Computed values

At the r2SCAN+rVV10 level, Mg4GeBiI (P-3m1) shows a density of 4.48 g/cm^3, an energy relative to the most stable decomposition products of 27 meV/atom and a cohesive energy of 2.68 eV/atom.
According to r2SCAN+rVV10, glassy Si19.2B13.5Zr2.8O64.4 (remark: a learned potential made the glass) has a density of 2.356 g/cm^3, a modulus of elasticity of 51.2 GPa, a ⟨CN_cation⟩ of 3.71, a mean bond length of 1.588 Å and an energy of formation of -2.87 eV/atom.
According to r²SCAN, Ag8Se (Cmmm) has a density of 9.29 g/cm^3, an energy relative to the most stable decomposition products of 32 meV/atom, a cohesive energy of 2.84 eV/atom and a N(EF) of 0.22 per eV per atom.
At the r²SCAN level, Sn4S5 (I4/m) shows a density of 4.79 g/cm^3, an energy relative to the most stable decomposition products of 108 meV/atom, a cohesive energy of 3.47 eV/atom and a N(EF) of 0.38 per eV per atom.
According to r²SCAN, Ca2InOsO6 (P21/c) has a density of 6.53 g/cm^3, an energy relative to the most stable decomposition products of 0 meV/atom and a cohesive energy of 5.42 eV/atom.
At the HSE06 level, CuGeAsSe (R3m) shows a density of 5.49 g/cm^3 and an energy relative to the most stable decomposition products of -10 meV/atom.
At the r2SCAN+rVV10 level, glassy Si29.3Ca14.4O23.1N33.2 (remark: a learned potential made the glass) shows a density of 2.893 g/cm^3, a modulus of elasticity of 117.616 GPa, a ⟨CN_cation⟩ of 4.696, a mean bond length of 2.039 Å and an energy of formation of -1.992 eV/atom.
According to r²SCAN, Ba5Au2 (C2/c) has a density of 5.63 g/cm^3.
According to r²SCAN, LaSc2Ge3 (P-1) has a density of 5.63 g/cm^3, an energy relative to the most stable decomposition products of 26 meV/atom, a cohesive energy of 4.83 eV/atom and a N(EF) of 0.46 per eV per atom.
At the r²SCAN level, Ni3Fe5AlCr3O15N (Cm) shows a density of 5.26 g/cm^3 and a cohesive energy of 5.35 eV/atom.
At the r2SCAN+rVV10 level, Li3O(NO3) (P6_3/mmc) shows a density of 2.05 g/cm^3, an energy relative to the most stable decomposition products of 77 meV/atom and a cohesive energy of 3.99 eV/atom.
According to r²SCAN, AlTiNbO6 (P4_2nm) has a density of 4.72 g/cm^3, an energy relative to the most stable decomposition products of 36 meV/atom and a cohesive energy of 6.65 eV/atom.
At the r2SCAN+rVV10 level, Bi3AsTe2 (C2/c) shows a density of 8.60 g/cm^3, an energy relative to the most stable decomposition products of 121 meV/atom, a cohesive energy of 2.67 eV/atom and a N(EF) of 0.47 per eV per atom.
According to r²SCAN, gamma-MnP4 has a density of 4.10 g/cm^3, an energy relative to the most stable decomposition products of -68 meV/atom and a cohesive energy of 3.70 eV/atom. In experiments on MnP4 (monoclinic 8-layer (8L), C2/c), the density is 4.082 g/cm³ (298 K, X-ray density).
According to r²SCAN, alpha-Zn2V2O7 (C2/c) has a density of 3.95 g/cm^3, an energy relative to the most stable decomposition products of -20 meV/atom and a cohesive energy of 5.17 eV/atom.
According to r²SCAN, LiTlZr2S4 (R-3m) has a density of 5.16 g/cm^3, an energy relative to the most stable decomposition products of 24 meV/atom, a cohesive energy of 4.91 eV/atom and a N(EF) of 0.43 per eV per atom.
At the r2SCAN+rVV10 level, Sb2Po2Te (R-3m) shows a density of 7.72 g/cm^3, an energy relative to the most stable decomposition products of -21 meV/atom, a cohesive energy of 2.68 eV/atom and a N(EF) of 0.01 per eV per atom.
According to r2SCAN+rVV10, glassy Hf17.3Zr10.3Si5.7O66.7 (remark: a learned potential made the glass) has a density of 6.952 g/cm^3, a modulus of elasticity of 123.698 GPa, a ⟨CN_cation⟩ of 5.960, a mean bond length of 2.057 Å and an energy of formation of -3.562 eV/atom.
According to r2SCAN+U, CaCoTeO5 (C2/c) has a density of 4.87 g/cm^3 and an energy relative to the most stable decomposition products of 15 meV/atom.
At the r2SCAN+rVV10 level, SrSnNbN3 (P2_1/c) shows a density of 5.86 g/cm^3, an energy relative to the most stable decomposition products of -24 meV/atom and a cohesive energy of 5.38 eV/atom.
According to r²SCAN, Pd2AuIn (Fm-3m) (remark: elastically unstable) has a density of 13 g/cm^3.
At the r2SCAN+rVV10 level, Tl2Sc3Te6 (C2/m) shows a density of 6.07 g/cm^3, an energy relative to the most stable decomposition products of 30 meV/atom, a cohesive energy of 4.00 eV/atom and a N(EF) of 0.28 per eV per atom.
According to r2SCAN+U, Hf2GeO6 (C2/m) has a density of 9.14 g/cm^3 and an energy relative to the most stable decomposition products of 151 meV/atom.
At the r²SCAN level, TaRhZn (Cmcm) shows a density of 12.97 g/cm^3, an energy relative to the most stable decomposition products of 193 meV/atom, a cohesive energy of 5.25 eV/atom and a N(EF) of 0.89 per eV per atom.
At the r2SCAN+rVV10 level, PtMoO5 (P21/c) shows a density of 7.64 g/cm^3, an energy relative to the most stable decomposition products of 55 meV/atom, a cohesive energy of 5.20 eV/atom and a N(EF) of 0.09 per eV per atom.
At the r2SCAN+rVV10 level, glassy Hf15.2Si12.1Al7.3O65.5 (remark: a learned potential made the glass) shows a density of 5.61 g/cm^3.
According to r2SCAN+rVV10, Y4HgTe3 (Cmmm) has a density of 6.74 g/cm^3, an energy relative to the most stable decomposition products of -10 meV/atom, a cohesive energy of 4.55 eV/atom and a N(EF) of 0.30 per eV per atom.
According to r2SCAN+rVV10, rhombohedral Sb2Te3 (R-3m) has a density of 6.33 g/cm^3, an energy relative to the most stable decomposition products of -36 meV/atom and a cohesive energy of 2.75 eV/atom. Measurements on Sb2Te3 (R-3m) find a density of 6.49 g/cm³ and a cohesive energy of 2.53 eV per atom (heats of formation).
According to r²SCAN, La12Fe6Ga (Im-3) has a density of 6.40 g/cm^3.
At the r²SCAN level, ZnGaPS (R3m) shows a density of 4.11 g/cm^3, an energy relative to the most stable decomposition products of 25 meV/atom and a cohesive energy of 3.38 eV/atom.
According to r²SCAN, hexagonal GeSb4Te7 (P-3m1) has a density of 6.12 g/cm^3, an energy relative to the most stable decomposition products of 8 meV/atom and a cohesive energy of 2.61 eV/atom. When it is measured, the density is 6.503 g/cm³ (trigonal, calculated from lattice parameters).
According to r2SCAN+D3(BJ), WTi3SSe7 (P3m1) has a density of 5.903 g/cm^3, an average distance from each atom to its closest neighbor of 2.529 Å, a lattice parameter a of 3.409 Å, a unit-cell parameter c of 25.50 Å and a mean bond length between the Ti site and its 6 nearest neighbours of 2.532 Å.